DFT results

Ti<sub>2</sub>GeSi<sub>3</sub> (C2); PBEsol; cell volume 171.1 Å³; number of formula units Z 2